crystal; symmetry; method; remark; result
Ti2VNb2Cr2; C2/m; MACE-MPA-0 (machine-learned potential); -; "unit cell volume 214.0 Å³; number of formula units Z 2"
SnAuMgAg; F-43m; PW91; -; "unit cell volume 321.8 Å³; number of atoms in the cell 16"
TiLa2Te; R-3m; GGA-PBEsol; not the ground state; "unit cell volume (hexagonal axes) 369.2 Å³; number of formula units Z 3"
rock-salt scandium nitride; -; B3LYP; -; unit-cell volume (Z = 4) 92.48 Å³
Al2W; Fm-3m; EAM (force field); -; "unit cell volume 263.9 Å³; number of formula units Z 4"
Au2InSb; P-6m2; GGA-PBE; -; unit cell volume (Z = 1) 94.41 Å³
Al4Ni; R-3m; DFT-LDA; -; volume of the unit cell (hexagonal axes, 15 atoms) 214.4 Å³
ordered W0.25Mo0.75S2; P-6m2; PET-OMat-S+D3(BJ) (machine-learned potential); -; "cell volume 210.2 Å³; number of atoms in the cell 12"
Ru2NbTi; P4/mmm; MACE-MPA-0 (machine-learned potential); -; conventional cell volume (4 atoms) 61.07 Å³
Ni3Pt; R-3m; MACE-MPA-0 (machine-learned potential); -; "volume of the unit cell (hexagonal axes) 149.4 Å³; number of atoms in the cell 12"
MgPtAu; Cmcm; r2SCAN meta-GGA; -; unit cell volume (12 atoms) 197.4 Å³
zirconium dialuminide; P6/mmm; GGA-PBEsol; -; "unit cell volume 53.13 Å³; number of atoms in the cell 3"
MgCoO2; P3m1; SevenNet-0 (machine-learned potential); -; unit-cell volume (4 atoms) 49.15 Å³
MnSc2S2Se2; P1; r2SCAN meta-GGA; -; cell volume (Z = 1) 190.4 Å³
CaFe2O4-type calcium gallate; -; r2SCAN meta-GGA; -; "unit-cell volume 287.3 Å³; number of atoms in the cell 28"
Na2BaSn; P63mc; HSE06 hybrid DFT; -; "volume of the unit cell 285.5 Å³; number of formula units Z 2"
Zr8N7; C2/m; r2SCAN meta-GGA; -; conventional cell volume (Z = 2) 386.7 Å³
NbLi2RbS4; I-42m; r²SCAN+rVV10; -; "unit-cell volume 388.3 Å³; number of formula units Z 2; volume per atom 24.27 Å³"
MnNa2H6; Fm-3m; SevenNet-0 (machine-learned potential); -; "conventional cell volume (36 atoms) 374.2 Å³; volume per atom 10.39 Å³"
Sn2CdPbS4; P2/m; HSE06 hybrid DFT; -; unit cell volume (Z = 1) 193.3 Å³
Ag2BaSi2; I4/mmm; r2SCAN meta-GGA; -; cell volume (10 atoms) 217.7 Å³
NaLuO2; R-3m; r2SCAN meta-GGA; -; cell volume V (hexagonal axes, Z = 3) 156.6 Å³
vacancy-ordered double perovskite Cs2PdBr6; Fm-3m; HSE06+D3; -; cell volume (Z = 4) 1156 Å³
Si7C; P-4m2; GGA-PBEsol; -; cell volume (Z = 1) 138.1 Å³
ordered InTe0.5Se0.5; R3m; PBE+D3(BJ); -; unit cell volume (hexagonal axes, 12 atoms) 385.4 Å³
Ti2Hg3O7; Cmc2_1; r²SCAN+rVV10; -; "volume of the conventional unit cell 578.9 Å³; number of formula units Z 4; volume per atom 12.06 Å³"
GeSi2O6; C2; HSE06 hybrid DFT; -; "unit cell volume 239.9 Å³; number of atoms in the cell 18; volume per atom 13.33 Å³"
Sn3Sc5; P6_3/mcm; HSEsol; -; "unit cell volume 362.7 Å³; number of formula units Z 2"
Sr2Zn4AlGaGe2; Amm2; HSEsol; -; "volume of the conventional unit cell 396.9 Å³; number of atoms in the cell 20"
Fe2SiO6; P42/mnm; r²SCAN+U; -; "unit-cell volume 167.9 Å³; number of formula units Z 2"
Pt2Si; I4/mmm; rMS-RPBEl; -; "volume of the unit cell 91.89 Å³; number of formula units Z 2"
CuIrN4; Cmmm; HISS; -; "unit cell volume 119.3 Å³; number of formula units Z 2"